DFT results

[r2SCAN] indium orthovanadate (InVO4) (Pnc2), calculated at 600 K: cutoff frequency for 50% of the phonon heat transport = 73 cm⁻¹, cutoff frequency for 90% of the phonon heat transport = 357 cm⁻¹
[r2SCAN+D4] MoO2Br2 (Cc): ΔH_f = -1.43 eV atom⁻¹; vs experiment: MoO2Br2 (phase not stated): formation enthalpy -150.4 kcal/mol (298 K)
[SG4] Al1 Rh1 (C2/m): electronic DOS in a window of about ±0.2 eV centered on the Fermi energy = 0.529 states/eV per atom
[the study of adsorption in HSE06 (starting from r2SCAN's structures)] TiNb3C3 (Pm-3m), (100) surface: H adsorption energy (HSE06) = -1.304 eV